Computed values

Crystal & Symmetry & System & Theory & Result \\
\hline
Li₂HgGeS₂Se₂ & Fmm2, no. 42 & (001) in-plane biaxial strain of -1% & HSE06 hybrid DFT & lattice constant a 7.874 Å; lattice constant b 8.043 Å; lattice constant c 11.49 Å; density 4.646 g/cm³; mean distance to the nearest neighbour 2.352 Å; shortest distance from S to its first shell of neighbours 2.229 Å \\
RbAu₂AsS₄ & I222, no. 23 & phosphorus substitutional on arsenic, 1 of 4 replaced & r2SCAN meta-GGA & lattice constant a 6.197 Å; lattice constant b 8.103 Å; lattice constant c 8.696 Å; mean distance from the doped site to its 4 nearest neighbours 2.077 Å; change in volume per atom -1.014 % \\
ordered AlP₀.₅As₀.₅ & Pmc2₁, no. 26 & +0.5% uniaxial deformation along [100] & r2SCAN meta-GGA & lattice constant a 3.953 Å; lattice constant b 6.798 Å; lattice constant c 6.458 Å; density 3.059 g/cm³; mean distance to the nearest neighbour 2.393 Å; shortest distance from P to its first shell of neighbours 2.370 Å \\
Ti₂Ge & P31m, no. 157 & silicon substitutional on germanium (site 1 of 2), 1 of 9 replaced & r2SCAN meta-GGA & lattice constant a 6.915 Å; lattice constant c 3.517 Å; mean distance from the doped site to its 9 nearest neighbours 2.575 Å; change in volume per atom -0.399 % \\
BaTa2As2O11 & R-3m & +1.2% biaxial strain in the (11-20) plane & r2SCAN meta-GGA & lattice constant a 5.496 Å; lattice constant c 29.30 Å; density 5.415 g/cm³; mean distance to the nearest neighbour 1.824 Å; longest distance from O to its first shell of neighbours 1.897 Å; strain normal to the (11-20) plane -0.701 % \\
ordered SrLaAgSe₀.₅S₂.₅ & Cm, no. 8 & - & r2SCAN meta-GGA & lattice constant a 18.09 Å; lattice constant b 4.129 Å; lattice constant c 8.514 Å; density 4.894 g/cm³; mean distance to the nearest neighbour 2.799 Å; β of the conventional cell 104.2 ° \\
α-CaB₄O₇ & - & - & r2SCAN+rVV10 & lattice constant a 7.747 Å; lattice constant b 9.866 Å; lattice constant c 14.340 Å; cell angle β 121.79 degrees \\
V4W3 & I4/mmm & - & r2SCAN meta-GGA & lattice constant a 3.076 Å; lattice constant c 21.31 Å; density 12.44 g/cm³; mean distance to the nearest neighbour 2.642 Å \\